DFT results

Task: estimate the r²SCAN result for Y₃Rh₄P₄ [Immm].
Answer: elastic modulus c11 243 GPa, elastic modulus c12 130 GPa, elastic modulus c13 108 GPa, elastic modulus c22 266 GPa, elastic modulus c23 77.4 GPa and elastic modulus c33 296 GPa

Task: estimate the r²SCAN result for Rb₅NbO₄F₂ [Amm2].
Answer: Bader partial charge averaged over Rb sites 0.86 e, Bader partial charge averaged over Nb sites 2.61 e, Bader partial charge averaged over O sites -1.29 e and Bader partial charge averaged over F sites -0.88 e

Q: What does r2SCAN+rVV10 give for KCePdSe3 [P21/m]?
A: The ε″ (interband, 3 eV) is 4.5 and the ε″ (interband, 5 eV) is 4.4.

Q: What does r2SCAN+rVV10 give for glassy Si₃₁.₉Zr₃.₅O₅₁.₆N₁₂.₉ (remark: a learned potential made the glass)?
A: The volumetric mass density is 2.73 g/cm^3.

Q: What does r2SCAN+rVV10 give for Na₂LaPrS₄ [P2/m] (remark: 4f levels left out)?
A: The energy above the ground-state hull is 0.0 meV atom⁻¹ and the crystal density is 3.80 g/cm^3.

Q: What does r²SCAN give for NaCaLa4Pt6As6 [R-3]?
A: The magnetic moment per atom is 0.0 Bohr magnetons per atom.

Task: estimate the PBEsol result for MnCoFe₂Ni₂ [P2/m] (remark: doubtful).
Answer: electronic DOS in a window of about ±0.2 eV centered on the Fermi energy 1.252 states/eV per atom and spin polarization ratio near the Fermi energy 32.14 %

Q: What does HISS+SOC give for ZrWIr₆ [P6̄m2] (in the TaWIr₆ lattice)?
A: The electronic DOS in a window of about ±0.2 eV centered on the Fermi energy is 0.259 states/eV per atom.